Simulation summary

SnInSr2 in Fm-3m, neutral Sr vacancy (VSr), 32-atom cell by DFT (PBEsol) => density of states within about 0.4 eV of the Fermi level 0.580 states/eV per atom
lead titanium oxide in P21/m by PET-OMAD-S (machine-learned potential) => lowest optical phonon at the zone centre (negative if imaginary) -109.2 cm⁻¹
Al2AuY3 in P4/mmm by DFT (r2SCAN) => width of hyperbolic range 0.00 eV, mean interband ε2 from 800 to 2500 nm 29
cobalt(II) carbonate in Pnma by r²SCAN+U => bulk over shear modulus 2.47, longitudinal sound speed 6.91 km/s, transverse sound speed 3.54 km/s, mean sound speed 3.97 km/s, Debye temperature 555 K, minimum lattice thermal conductivity 1.7 W/(m K)
La5As4Bi in I4/mmm by rev-vdW-DF2 (remark: doubtful: it includes the strain energy of another functional's geometry) => formation energy -1.45 eV/atom
PbSn3Te4 in Cmmm, holes by r²SCAN+SOC (remark: The undoped crystal's own electrons and holes change the coefficient by 10 μV/K or more up to 10¹⁸ per cm³ at 300 K, up to 10¹⁹ at 600 K and up to 10²⁰ at 900 K, and the second set's often at heavier doping and lower temperature too. Those values hang on the gap, and on giving electrons and holes the same relaxation time. r2SCAN usually makes a gap too narrow. HSE06 gives these bands a gap of 0.05 eV) => highest power factor over relaxation time (with a coefficient of at least 100 microvolt per K, 300 K) 49 ×10¹⁰ W/(m K² s)
Li2CaPuCl8 in P-1 by r²SCAN+rVV10 => formation energy -2.26 eV/atom
Y3Ru2Pd in P4/mmm by DFT (r2SCAN) => shear modulus 46.8 GPa, Young's modulus 123 GPa, Poisson ratio 0.32, density 7.92 g/cm³, hydrostatic bulk modulus 111 GPa, universal anisotropy index 0.36
Al4MgY5 in P4/mmm by DFT (r2SCAN) => nearest neighbours (Y–Al) 3.12 Å, nearest neighbours (Y–Mg) 3.25 Å
PdGaO2 in R-3m, (11-20) surface, 4.4 Å film by vdW-DF3-opt2 => density of states within about 0.2 eV of the Fermi level 0.388 states/eV per atom
Cr2AsO6 in P42/mnm by r²SCAN+U => elastic constant (C11) 329 GPa, elastic constant (C12) 206 GPa, elastic constant (C13) 155 GPa, elastic constant (C33) 535 GPa, elastic constant (C44) 133 GPa, elastic constant (C66) 232 GPa
Sr6As2PCl3 in C2/m by r²SCAN+rVV10 => electron mass (at 7° from the normal to the ab plane) 0.45 m_e, electron mass (at 7° from a) 0.46 m_e, electron mass (along b) 0.47 m_e
RuAl in Pmmn by DFT (PBEsol) => density 7.753 g/cm³, mean distance to the nearest neighbour 2.591 Å, lattice constant a 2.807 Å, lattice constant b 3.656 Å, lattice constant c 5.345 Å, mean distance from the Al site to its 12 nearest neighbours 2.691 Å; vs lab value: RuAl (B2, Pm-3m): density = 7.95 g/cm³
La2YInN in P4/mmm by r²SCAN+rVV10 => field gradient Vzz (In) -4.14 ×10²¹ V/m², field gradient's asymmetry (In) 0.00, quadrupole coupling size (In) 77.3 MHz, highest NQR line (In) 12.9 MHz, field gradient Vzz (N) 1.09 ×10²¹ V/m², field gradient's asymmetry (N) 0.00
Ti3Mg in P-6m2 by DFT (r2SCAN) => nearest neighbours (Ti–Ti) 2.83 Å, nearest neighbours (Mg–Mg) 2.96 Å
Bi2O2Te in I4/mmm by r²SCAN+rVV10 => formation energy -1.02 eV/atom